{"formula": "GaAl2BN4", "sg": "No. 10", "xc": "r2SCAN", "hole eff. mass (directional harmonic avg.) [m_0]": 0.621}
{"formula": "GaAl5N6", "sg": "P31m", "xc": "r2SCAN", "hole eff. mass (directional harmonic avg.) [m_0]": 0.703}
{"formula": "Lu2Cu2SrPbS6", "sg": "No. 38", "case": "+1.5% strain applied along the [100] axis", "xc": "PBEsol", "hole eff. mass (directional harmonic avg.) [m_0]": 1.193, "strain energy per atom [meV/atom]": 1.488, "uniaxial stress (tension positive) [GPa]": 1.550}
{"formula": "Rb2SrSn2Se4", "sg": "No. 12", "xc": "LDA", "remark": "doubtful", "hole eff. mass (directional harmonic avg.) [m_0]": 0.584}
{"formula": "CdZn5S6", "sg": "No. 146", "xc": "PBEsol", "hole eff. mass (directional harmonic avg.) [m_0]": 0.416}
{"formula": "Ti3Si4C7", "sg": "No. 160", "case": "ε_biax = +2.4% in the (0001) plane", "xc": "WC", "hole eff. mass (directional harmonic avg.) [m_0]": 3.021}
{"formula": "Ga2Se2Te", "sg": "No. 109", "case": "ε_biax = +0.75% in the (001) plane", "xc": "SOGGA", "hole eff. mass (directional harmonic avg.) [m_0]": 0.368, "strain energy per atom [meV/atom]": 0.455, "avg. in-plane stress (+ = tension) [GPa]": 0.451}
{"formula": "LaYLu2O6", "sg": "P4/mmm", "xc": "SCAN", "hole eff. mass (directional harmonic avg.) [m_0]": 0.846}
{"formula": "GeSi4C5", "sg": "No. 156", "xc": "LDA", "hole eff. mass (directional harmonic avg.) [m_0]": 0.586}
{"formula": "GaSeS", "sg": "No. 1", "xc": "LDA", "hole eff. mass (directional harmonic avg.) [m_0]": 1.595}
{"formula": "BaSrAuBi", "sg": "No. 216", "xc": "LDA", "hole eff. mass (directional harmonic avg.) [m_0]": 0.165, "Voigt–Reuss–Hill shear modulus [GPa]": 18.39, "E_Hill [GPa]": 48.18, "elastic modulus C11 [GPa]": 76.02, "elastic modulus C12 [GPa]": 25.44}
{"formula": "Cs2SnPbSe6", "sg": "P1", "case": "-2% biaxial strain in the (001) plane", "xc": "r2SCAN", "hole eff. mass (directional harmonic avg.) [m_0]": 1.796}
{"formula": "wurtzite boron phosphide", "case": "+2.25% shear, axes [1-100] and [11-20]", "xc": "PBEsol", "hole eff. mass (directional harmonic avg.) [m_0]": 0.362, "strain energy per atom [meV/atom]": 3.188, "shear stress τ [GPa]": 3.938}
{"formula": "CsRb4I2Cl3", "sg": "No. 71", "xc": "PBEsol", "remark": "doubtful", "hole eff. mass (directional harmonic avg.) [m_0]": 1.385}
{"formula": "AlGa3P2As2", "sg": "No. 2", "xc": "LDA", "hole eff. mass (directional harmonic avg.) [m_0]": 0.195}
{"formula": "pre-perovskite lead titanate", "sg": "No. 87", "xc": "PBEsol", "hole eff. mass (directional harmonic avg.) [m_0]": 1.082}
{"formula": "MgCd2ZnSe4", "sg": "No. 111", "xc": "EV93", "hole eff. mass (directional harmonic avg.) [m_0]": 0.389}
{"formula": "HgBe2Te3", "sg": "No. 44", "xc": "r2SCAN", "hole eff. mass (directional harmonic avg.) [m_0]": 0.316, "Voigt–Reuss–Hill shear modulus [GPa]": 29.40, "E_Hill [GPa]": 74.28, "ν (Hill average)": 0.263, "longitudinal wave speed cL in a polycrystal [km s⁻¹]": 3.800}
{"formula": "Ba4Hg2BiAsSb2", "sg": "No. 6", "xc": "TASK", "hole eff. mass (directional harmonic avg.) [m_0]": 0.363}
{"formula": "MgSbS2I", "sg": "No. 12", "xc": "PBEsol", "hole eff. mass (directional harmonic avg.) [m_0]": 0.585}
{"formula": "Pb2HfZrO6", "sg": "No. 225", "case": "in the Pb2HfTiO6 lattice", "xc": "AM05", "hole eff. mass (directional harmonic avg.) [m_0]": 0.427}
{"formula": "Cd4SnSiO8", "sg": "No. 10", "case": "1.5 GPa", "xc": "optB88-vdW", "remark": "doubtful", "hole eff. mass (directional harmonic avg.) [m_0]": 4.767}
{"formula": "Sr2BiSbO6", "sg": "R-3", "xc": "PBEsol", "hole eff. mass (directional harmonic avg.) [m_0]": 1.187, "Voigt–Reuss–Hill shear modulus [GPa]": 41.71, "E_Hill [GPa]": 112.5, "highest Gamma-point phonon wavenumber of the calculated cell [cm⁻¹]": 654.9, "ν (Hill average)": 0.349, "longitudinal wave speed cL in a polycrystal [km s⁻¹]": 5.151}
{"formula": "Zn2Si2P3As", "sg": "No. 5", "xc": "r2SCAN", "hole eff. mass (directional harmonic avg.) [m_0]": 0.265}